Simulation summary

[the study of doping limits (r²SCAN+rVV10, against HSE06's band edges)] OsSbS [P21/c]: E_pin(p-type) − E_VBM = -0.53 eV, n-type pinning energy below the CBM = 0.08 eV, larger of the n-type and p-type doping limits = 0.08 eV
[the study of doping limits (r²SCAN, against HSE06's band edges)] La2SnO5 [Pnma]: E_pin(p-type) − E_VBM = 1.40 eV, n-type pinning energy below the CBM = 0.78 eV
[the study of doping limits (r²SCAN+rVV10, against HSE06's band edges)] sphalerite-type cadmium(II) telluride: E_pin(p-type) − E_VBM = -0.25 eV, n-type pinning energy below the CBM = -0.28 eV